First-principles data

Task: estimate the MACE-MPA-0 (machine-learned potential) result for Sr$_2$PVO$_6$ [P4/mmm, no. 123] (remark: without LO-TO splitting).
Answer: highest optical phonon frequency at Γ 954 cm-1

Q: What does MACE-MPA-0 (machine-learned potential) give for ZrHfCN [P3m1, no. 156] (remark: without LO-TO splitting)?
A: The highest optical phonon frequency at Γ is 628 cm-1.

Q: What does rev-vdW-DF2 give for LiPb2Sn [Fm-3m] (remark: without LO-TO splitting)?
A: The highest optical phonon frequency at Γ is 153 cm-1.

Task: estimate the PET-MAD-S 1.6 (machine-learned potential) result for AlBPSb [P3m1, no. 156] (remark: without LO-TO splitting).
Answer: highest optical phonon frequency at Γ 657 cm-1

Q: What does DFT (PBE) give for Al$_3$P$_2$As [P3m1, no. 156] (remark: without LO-TO splitting)?
A: The highest optical phonon frequency at Γ is 427 cm-1.

Q: What does HSE06 hybrid DFT give for HgSO$_4$ [Pmn2$_1$, no. 31] (remark: without LO-TO splitting)?
A: The highest optical phonon frequency at Γ is 1165 cm-1.

Task: estimate the PET-OMAD-S (machine-learned potential) result for HgZnTe2 [P-4m2] (remark: without LO-TO splitting).
Answer: highest optical phonon frequency at Γ 173 cm-1

Task: estimate the r2SCAN meta-GGA result for the Mo-Ti compound Mo$_3$Ti [Pm$\bar{3}$n, no. 223] (remark: without LO-TO splitting).
Answer: highest optical phonon frequency at Γ 287 cm-1